Computed values

| formula | symmetry | functional | remark | ΔEf [eV per atom] |
|---|---|---|---|---|
| MgZn₃Zr₄Rh₄ | I4mm, no. 107 | LDA | doubtful: it includes the strain energy of another functional's geometry | -0.50 |
| SnGe₁₂Si | R3m, no. 160 | PET-OMAD-S (machine-learned potential) | - | 0.02 |